Simulation summary

Crystal  Space group  Case  Functional  Remark  Result
Ge2VI6  C2/m  -  r²SCAN+U+rVV10  -  main component Vzz of the EFG tensor at Ge 0.59 ×10²¹ V/m²; germanium electric field gradient (EFG) asymmetry parameter 0.23; unsigned quadrupole coupling constant (QCC) of Ge 2.81 MHz; max. NQR freq. (Ge) 0.466 MHz; main component Vzz of the EFG tensor at V 0.35 ×10²¹ V/m²; vanadium electric field gradient (EFG) asymmetry parameter 0.58
hexagonal lanthanum(III) oxide  -  N–N defect pair (N_O–N_O)  hybrid DFT (HSE06)  N_O–N_O(+4) may not be converged; a level of N_O–N_O may be missing  (+4/+3) CTL above the VBM 1.78 eV; (+4/+3) CTL below the CBM 3.53 eV
BaZn2AlSi  I4mm  -  DFT (r2SCAN)  -  density of states at the Fermi energy 0.32 per eV per atom
Bi2NiO6  Pbcn  -  r²SCAN+U  -  net magnetization 0.00 μB per atom